Calculated properties

Within r²SCAN+rVV10 with HSE06 band edges, a vertical HfSSe/Mo0.25W0.75Se2 heterostructure of monolayers (remark: this method failed a lab check: barrier for holes) is found to have a valence band offset (Mo0.25W0.75Se2 relative to HfSSe) of 0.821 eV.
WS2 on ZrSSe was studied in r²SCAN+rVV10 with HSE06 band edges (remark: this method failed a lab check: barrier for holes), where its valence band offset (ZrSSe relative to WS2) equals -0.443 eV.
Within r²SCAN+rVV10 with HSE06 band edges, a vertical GeI2/HfNBr heterostructure of monolayers (remark: this method failed a lab check: barrier for holes) is found to have a valence band offset (HfNBr relative to GeI2) of -0.749 eV.
Within r²SCAN+rVV10 with HSE06 band edges, HfNBr on phosphorene (remark: this method failed a lab check: barrier for holes) is found to have a valence band offset (phosphorene relative to HfNBr) of 1.612 eV.
a vertical GaS/InSe heterostructure of monolayers was studied in r²SCAN+rVV10 with HSE06 band edges (remark: this method failed a lab check: barrier for holes), where its valence band offset (InSe relative to GaS) equals 0.383 eV.
a vertical TeO2/SnS2 heterostructure of monolayers was studied in r²SCAN+rVV10 with HSE06 band edges (remark: this method failed a lab check: barrier for holes), where its valence band offset (SnS2 relative to TeO2) equals -0.760 eV.
a vertical PtTe2/PtS2 heterostructure of monolayers was studied in r²SCAN+rVV10 with HSE06 band edges (remark: this method failed a lab check: barrier for holes), where its valence band offset (PtS2 relative to PtTe2) equals -2.16 eV.
a vertical HfSSe/SnS heterostructure of monolayers was studied in r²SCAN+rVV10 with HSE06 band edges (remark: this method failed a lab check: barrier for holes), where its valence band offset (SnS relative to HfSSe) equals 0.897 eV.
a vertical LaOI/PtSSe heterostructure of monolayers was studied in r²SCAN+rVV10 with HSE06 band edges (remark: this method failed a lab check: barrier for holes), where its valence band offset (PtSSe relative to LaOI) equals 1.02 eV.
a vertical PtS2/SnS heterostructure of monolayers was studied in r²SCAN+rVV10 with HSE06 band edges (remark: this method failed a lab check: barrier for holes), where its valence band offset (SnS relative to PtS2) equals 1.42 eV.
MoS2 on HfSeS was studied in r²SCAN+rVV10 with HSE06 band edges (remark: this method failed a lab check: barrier for holes), where its valence band offset (HfSeS relative to MoS2) equals 0.110 eV.
a vertical In2Se3-tet/MoTe2 heterostructure of monolayers was studied in r²SCAN+rVV10 with HSE06 band edges (remark: this method failed a lab check: barrier for holes), where its valence band offset (MoTe2 relative to In2Se3-tet) equals 0.370 eV.